Simulation summary

- K2Ti2O5 in C2/m: r2SCAN net magnetic moment 0.00 μB per formula unit
- Fe2CoGe in C2/m: HSE12s (remark: another spin order may be lower) net magnetic moment per formula unit 8.35 μB